HgGe₃C₂ [P3m1], at the lattice parameters of PbGe₃C₂ / r²SCAN / average nearest-neighbour interatomic distance: 2.023 Å / mean distance d_avg of the 3 nearest atoms from the Hg site: 2.295 Å
Ga3SbNAs3 [Amm2], on the lattice of Ga3AlNAs3 / r²SCAN / average nearest-neighbour interatomic distance: 2.246 Å / mean distance d_avg of the 4 nearest atoms from the Sb site: 2.619 Å
Cs₂YbCl₄ [I4/mmm], (1 0 0) surface, 10.6 Å thick film / HSE / average nearest-neighbour interatomic distance: 2.935 Å / slab thickness between the outermost nuclei: 8.618 Å / minimum distance between any two atoms: 2.687 Å
Cr₃GaHfSe₈ [R3m], 120-degree spin ordering / GGA-PBEsol / average nearest-neighbour interatomic distance: 2.463 Å
In₂SnS [I4̄2d], at the lattice parameters of In₂SnSe / r²SCAN / average nearest-neighbour interatomic distance: 2.757 Å / mean distance d_avg of the 4 nearest atoms from the S site: 2.730 Å
La₈Zn, (110) slab, approximately 8 Å thick, {100} in cubic notation, with cerium replacing the outermost lanthanum / GGA-PBEsol / average nearest-neighbour interatomic distance: 3.092 Å / height difference Δz between the highest and lowest atoms: 4.261 Å / distance from a substituted site to the nearest host atom in the film: 3.022 Å
LaAg₂Sn₂ [I4/mmm], (1 0 0) surface, 4.5 Å thick film / r²SCAN / average nearest-neighbour interatomic distance: 2.877 Å / slab thickness between the outermost nuclei: 2.893 Å / minimum distance between any two atoms: 2.761 Å
SrCo2N2 [I4/mcm], (100) surface, 12.0 Å film / r²SCAN / average nearest-neighbour interatomic distance: 1.956 Å / slab thickness between the outermost nuclei: 10.72 Å / minimum distance between any two atoms: 1.717 Å